{"formula": "ordered Ga₀.₅Al₀.₅Sb", "sg": "I4̄2d", "xc": "HSE06 hybrid DFT", "remark": "doubtful: it includes the strain energy of another functional's geometry", "structural energy difference relative to the P4̄m2 form [meV per atom]": -0.56}